Calculated properties

Crystal & Symmetry & System & Method & S at 298.15 K [J/(mol K)] & lab value \\
\hline
InSiP & R3m & - & DFT (r2SCAN) & 80.97 & - \\
rhombohedral TiBaO3 & R3m & at p = 5 GPa & DFT (PBEsol) & 104.55 & TiBaO3 (P4mm) at ambient pressure: standard entropy 25.8 cal/(mol K) (298 K) \\
CdMgO2 & R-3m & - & DFT (PBEsol) & 86.32 & - \\
Sr2NF & R-3m & - & PET-OMAD-S (machine-learned potential) & 122.60 & - \\